- Pd2Ir (space group Cmmm, no. 65): GGA-PBEsol conventional cell volume 172.0 Å³, number of atoms in the cell 12, volume per atom 14.34 Å³
- alpha-cristobalite-like CO2 (space group P41212): rev-vdW-DF2 volume of the conventional unit cell (12 atoms) 91.70 Å³, volume per atom 7.642 Å³
- rock-salt yttrium mononitride: MACE-MPA-0 (machine-learned potential) volume of the unit cell (8 atoms) 118.8 Å³
- Al2Co3Si3O12 (space group Ia-3d, no. 230): BEEF-vdW unit cell volume 1558 Å³, number of atoms in the cell 160
- RbCsHCl (space group R3m, no. 160): r²SCAN volume of the conventional unit cell (hexagonal axes, Z = 3) 417.8 Å³, volume per atom 34.81 Å³
- SrCa2Cd3O6 (space group C2/m): GGA-PBEsol cell volume 328.5 Å³, number of formula units Z 2
- ordered CsPt2Cd0.5Zn0.5 (space group Pmma, no. 51): GGA-PBE conventional cell volume 482.2 Å³, number of atoms in the cell 16
- ZnK2MgF6 (space group Fm-3m, no. 225): SevenNet-l3i5 (machine-learned potential) volume of the unit cell 548.1 Å³, number of formula units Z 4
- AlInAg2S2Se2 (space group C2, no. 5): MACE-MPA-0+D3(BJ) (machine-learned potential) conventional cell volume 386.7 Å³, number of formula units Z 2
- RaSrZr2O6 (space group P4/mmm): r2SCANh cell volume (Z = 1) 146.8 Å³
- Ga6Cu6Zr (space group Immm, no. 71): r²SCAN volume of the conventional unit cell 361.4 Å³, number of atoms in the cell 26
- AlAgSe2O8 (space group C2/m, no. 12): r²SCAN conventional cell volume (Z = 2) 311.3 Å³, volume per atom 12.97 Å³
- ZnAgHf (space group P-6m2, no. 187): GGA-PBEsol volume of the conventional unit cell 50.97 Å³, number of formula units Z 1
- Ce2CS (space group R-3m, no. 166): r²SCAN cell volume (hexagonal axes) 255.8 Å³, number of formula units Z 3, volume per atom 21.32 Å³
- hcp cobalt: GGA-PBE cell volume 21.77 Å³, number of atoms in the cell 2, volume per atom 10.89 Å³
- ZnCdTe2 (space group Pmn21, no. 31): WC unit cell volume 248.8 Å³, number of formula units Z 2, volume per atom 31.10 Å³
- nickel monosilicide (NiSi) (space group Immm, no. 71): HSE (remark: doubtful: it relaxed to a cell whose proportions differ from the given one's by over 8%) unit cell volume (8 atoms) 95.73 Å³, volume per atom 11.97 Å³
- PbSb2O6-type nickel antimonate: SevenNet-0 (machine-learned potential) volume of the conventional unit cell (Z = 1) 106.6 Å³, volume per atom 11.85 Å³
- In4SeS3 (space group Pm-3m, no. 221): LDA unit-cell volume 176.2 Å³, number of formula units Z 1, volume per atom 22.03 Å³
- Al2Gd2Si3O12 (space group I41/acd, no. 142): r²SCAN unit cell volume (Z = 8) 1661 Å³, volume per atom 10.93 Å³
- Sb3As (space group R-3m, no. 166): GGA-PBEsol unit cell volume (hexagonal axes, Z = 6) 672.0 Å³
- Ge2CdBr6 (space group P-31m, no. 162): r2SCAN+rVV10 cell volume V 262.1 Å³, number of atoms in the cell 9
- ilmenite-type TiSnO3: HSE volume of the unit cell (hexagonal axes) 495.7 Å³, number of formula units Z 6
- MoTi3C2N2 (space group P4mm, no. 99): optB86b-vdW unit-cell volume (8 atoms) 78.72 Å³
- Mo2InCuO8 (space group C2/c, no. 15): r²SCAN unit-cell volume 547.7 Å³, number of formula units Z 4
- Heusler MnCo2Si: MACE-MPA-0 (machine-learned potential) unit cell volume 176.2 Å³, number of formula units Z 4
- ordered Sc0.5Al0.5N (space group P4/nmm, no. 129): GGA-PBEsol conventional cell volume (8 atoms) 78.96 Å³
- PtCaP (space group P63/mmc, no. 194): r²SCAN unit-cell volume 119.8 Å³, number of atoms in the cell 6, volume per atom 19.96 Å³
- YMg2Pt9 (space group R-3m): r²SCAN volume of the unit cell (hexagonal axes) 632.2 Å³, number of formula units Z 3, volume per atom 17.56 Å³
- NbBiNaKO6 (space group Pmmm, no. 47): SevenNet-l3i5 (machine-learned potential) unit cell volume 140.3 Å³, number of formula units Z 1, volume per atom 14.03 Å³
- SnGe3C2 (space group P3m1, no. 156): r²SCAN cell volume V 102.0 Å³, number of formula units Z 1
- K2PdSb2 (space group Cmcm): r2SCAN+rVV10 volume of the conventional unit cell 640.4 Å³, number of atoms in the cell 20